Calculated properties

Task: estimate the r2SCAN result for Ga2Ru3Ce (space group P6/mmm).
Answer: unit cell volume (Z = 1) 103.6 Å³

Q: What does rVV10 give for Sn3Te2I2 (space group C2/m)?
A: The unit cell volume is 532.3 Å³ and the number of formula units Z is 2.

Q: What does rVV10 give for MoTa2Se4Te2 (space group P3m1)?
A: The unit cell volume (9 atoms) is 222.4 Å³.

Task: estimate the PBE result for TiSiO4 (space group Cmmm).
Answer: unit cell volume (12 atoms) 112.4 Å³ and volume per atom 9.366 Å³